Computed values

RhAuAl2 in Cmme, No. 67 was studied in DFT-r2SCAN, where its total magnetic moment equals 0.00 μB/formula unit. Within r²SCANh, rhombohedral copper scandium oxide is found to have a total magnetic moment of 0.00 μB/formula unit. Within MVS, Mn2Ta2O7 in C2/m, No. 12 (remark: not the ground state) is found to have a total magnetic moment of 10.00 μB/formula unit. Within HSE06+D3, In3AlAs4 in P-43m, No. 215 is found to have a total magnetic moment of 0.00 μB/formula unit. FeCoGa in I4mm, No. 107 was studied in DFT-HSE06 (remark: other calculations of this phase find no net moment), where its total magnetic moment equals 4.48 μB/formula unit. Within DFT-r2SCAN, KPO3 in Pnma is found to have a total magnetic moment of 0.00 μB/formula unit. Within r²SCAN+rVV10, Sr2Sn(OH)8 in P21/c is found to have a total magnetic moment of 0.00 μB/formula unit. NbV5Si2 in P-4m2, No. 115 was studied in DFT-r2SCAN, where its total magnetic moment equals 0.00 μB/formula unit. Within DFT-r2SCAN, RbZr2Ir3Pd2Al2As2 in P-3m1, No. 164 is found to have a total magnetic moment of 0.00 μB/formula unit. Ti4RuGe in P21/m, No. 11 was studied in DFT-r2SCAN (remark: the magnetic order is undecided), where its total magnetic moment equals 0.00 μB/formula unit. CsLuInF7 in Amm2, No. 38 was studied in DFT-HSE06, where its total magnetic moment equals 0.00 μB/formula unit. Within DFT-r2SCAN, TiCoRu2B in P4/mbm, No. 127 is found to have a total magnetic moment of 1.9 μB/formula unit. Within r²SCAN+U, LiVO2F2 in P2/c, No. 13 is found to have a total magnetic moment of 0.00 μB/formula unit. Within r²SCAN+U, AlCrF5 in C2/c, No. 15 (remark: the magnetic order is undecided) is found to have a total magnetic moment of 4.00 μB/formula unit. Within r²SCAN+D4, Pa2CCl2 in R-3m, No. 166 is found to have a total magnetic moment of 0.00 μB/formula unit. Within DFT-PBEsol, Pd5Ni2Sb in I4/mmm (remark: other calculations of this phase find no net moment) is found to have a total magnetic moment of 1.34 μB/formula unit. Within DFT-r2SCAN, KTcO(PO4) in Pna21, No. 33 (remark: the magnetic order is undecided) is found to have a total magnetic moment of 0.00 μB/formula unit. Within DFT-r2SCAN, lithium fluoride in P63/mmc, No. 194 is found to have a total magnetic moment of 0.00 μB/formula unit. Cs2MoCl4IBr in I4mm, No. 107 was studied in DFT-r2SCAN (remark: another spin order may be lower), where its total magnetic moment equals 2.00 μB/formula unit. Within rev-vdW-DF2, WB2Se3S in Cm, No. 8 is found to have a total magnetic moment of 0.00 μB/formula unit. Within DFT-r2SCAN, RaMn2Bi2 in P-3m1, No. 164 is found to have a total magnetic moment of 0.00 μB/formula unit. CrCo5Cu2 in I4/mmm was studied in DFT-HSE06 (remark: doubtful: the cell isn't fully relaxed; another spin order may be lower), where its total magnetic moment equals 13.84 μB/formula unit. Within OFR2, CCoTS in I-42m, No. 121 (remark: in its own antiferromagnetic order) is found to have a total magnetic moment of 0.00 μB/formula unit. LaIrGe3 in I4mm, No. 107 was studied in DFT-PBE, where its total magnetic moment equals 0.00 μB/formula unit. Within r²SCAN+U, La2Ni2O5 in Imm2 is found to have a total magnetic moment of 0.00 μB/formula unit. Within HSEsol, FeGe(OH)6 in P1, No. 1 is found to have a total magnetic moment of 2.00 μB/formula unit. PtTeO3 in P21/m, No. 11 was studied in vdW-DF-cx, where its total magnetic moment equals 0.00 μB/formula unit. Within DFT-r2SCAN, HfCoZn2 in Pmmn is found to have a total magnetic moment of 0.00 μB/formula unit. Ba3Bi4 in Fdd2, No. 43 was studied in r²SCAN+rVV10, where its total magnetic moment equals 0.00 μB/formula unit. Cs2GeS3 in Cmce, No. 64 was studied in r²SCAN+rVV10, where its total magnetic moment equals 0.00 μB/formula unit. BaCa2MgSi2O8 in P-3, No. 147 was studied in r²SCAN+rVV10, where its total magnetic moment equals 0.00 μB/formula unit. Within DFT-PBEsol, Ti2Ga5Ge in P-4m2, No. 115 is found to have a total magnetic moment of 0.00 μB/formula unit.